Calculated properties

We ran DFT-PBEsol on Al4In3As4Sb3 (R3m, rhombohedral) and found that its heat of formation is -0.19 eV atom⁻¹.
When Ba6Ga2O (barium gallium oxide) (P21/c, monoclinic) is calculated with DFT-r2SCAN, the heat of formation is -0.82 eV atom⁻¹.
We ran DFT-r2SCAN on KAuS3 (potassium gold sulfide) (C2/c, monoclinic) and found that its heat of formation is -0.55 eV atom⁻¹.
When Co2YSiSb (I4mm, tetragonal) is calculated with mBEEF, the heat of formation is -0.64 eV atom⁻¹.
We ran r2SCAN+U+rVV10 on Cs2Mn3Br8 (cesium manganese bromide) (C2/m, monoclinic) and found that its heat of formation is -1.48 eV atom⁻¹.
When alpha-Bi4Rh is calculated with r2SCAN+rVV10, the heat of formation is -0.14 eV atom⁻¹.
When intermetallic Ba3Sr4Ag4 (Immm, orthorhombic) is calculated with DFT-r2SCAN, the heat of formation is -0.15 eV atom⁻¹.
We ran r2SCAN+rVV10 on SeI2 (Fd-3m, cubic) and found that its heat of formation is 0.16 eV atom⁻¹.
We ran MS-B86bl on Pt5PdSi3 (platinum palladium silicide) (Amm2, orthorhombic) (remark: doubtful: it includes the strain energy of another functional's geometry) and found that its heat of formation is -0.65 eV atom⁻¹.
When GaSe (phase not stated) is measured, the formation enthalpy is -0.759 eV/atom (298 K, combustion calorimetry). We ran r2SCAN+D4 on β-GaSe and found that its heat of formation is -0.68 eV atom⁻¹.
Measurements on ZrBr3 (P63/mcm) find a formation enthalpy of -636 kJ/mol, or -1.648 eV/atom (hexagonal, 298 K). When ZrBr3 (zirconium bromide) (P63/mcm, hexagonal) is calculated with r2SCAN+rVV10, the heat of formation is -1.58 eV atom⁻¹.
When Cu2LaCaSi2Ge2 (Amm2, orthorhombic) (1/1 superlattice) is calculated with DFT-PBEsol, the heat of formation is -0.55 eV atom⁻¹.
We ran DFT-r2SCAN on Zr2Ir5AlB2 (zirconium iridium aluminum boride) (P4/mbm, tetragonal) and found that its heat of formation is -0.90 eV atom⁻¹.
When intermetallic HfTi3Ga2 (Pmc21, orthorhombic) is calculated with DFT-PBEsol, the heat of formation is -0.37 eV atom⁻¹.
When Hf5S2Se6Te2 (P3m1, trigonal) is calculated with r2SCAN+rVV10, the heat of formation is -1.49 eV atom⁻¹.
When intermetallic W2NiCu (I4/mmm, tetragonal) is calculated with DFT-r2SCAN, the heat of formation is 0.29 eV atom⁻¹.
We ran DFT-r2SCAN on SrAgF6 (P-1) and found that its heat of formation is -2.22 eV atom⁻¹.
When intermetallic Ca8RhBi2 (C2/m, monoclinic) is calculated with DFT-r2SCAN, the heat of formation is -0.52 eV atom⁻¹.
We ran DFT-HSE06 on Ti4B2SnPb (P2/m, monoclinic) and found that its heat of formation is -0.51 eV atom⁻¹.
We ran DFT-r2SCAN on austinite CaZnAsO5H and found that its heat of formation is -1.97 eV atom⁻¹.
We ran r2SCAN+rVV10 on C16H17N3O3 (P-1) and found that its heat of formation is -0.06 eV atom⁻¹.
When In2Ga2STe3 (R3m) is calculated with DFT-PBEsol, the heat of formation is -0.28 eV atom⁻¹.
We ran r2SCAN+U+rVV10 on CuPdO2 (copper palladium oxide) (P42/mmc, tetragonal) and found that its heat of formation is -0.72 eV atom⁻¹.
We ran r2SCAN+rVV10 on Fr2LiYBr6 (francium lithium yttrium bromide) (Fm-3m, cubic) and found that its heat of formation is -2.08 eV atom⁻¹.
We ran DFT-r2SCAN on V2W3Cr4 (P-3m1) and found that its heat of formation is 0.07 eV atom⁻¹.
We ran DFT-r2SCAN on BaS3O9 (P21) and found that its heat of formation is -1.74 eV atom⁻¹.
When TiHfS3Se (P3m1) is calculated with DFT (LDA) (remark: doubtful: it includes the strain energy of another functional's geometry), the heat of formation is -1.56 eV atom⁻¹.
We ran DFT-HSE06 on HfWO5 (Amm2) and found that its heat of formation is -2.62 eV atom⁻¹.
When ZnW4GeC2 (P-6m2, hexagonal) is calculated with DFT-HSE06 (remark: doubtful: it includes the strain energy of another functional's geometry), the heat of formation is 0.18 eV atom⁻¹.
Experiment gives MoSrO4 (I41/a) a formation enthalpy of -370 kcal/mol (298 K). We ran DFT-PBE on scheelite-type MoSrO4 and found that its heat of formation is -2.58 eV atom⁻¹.
We ran DFT-r2SCAN on Sr2CaRuO6 (strontium calcium ruthenium oxide) (Fm-3m, cubic) and found that its heat of formation is -2.36 eV atom⁻¹.
When intermetallic Cr2Ru3Ir3 (Pm, monoclinic) is calculated with DFT-r2SCAN, the heat of formation is -0.14 eV atom⁻¹.